Simulation summary

Within r²SCAN, ordered MgSe$_{0.5}$Te$_{0.5}$ (R$\bar{3}$m, rhombohedral) (uniaxial strain ∥ [1$\bar{1}$00]: -0.5%) is found to have a mean transverse strain of 0.112 %.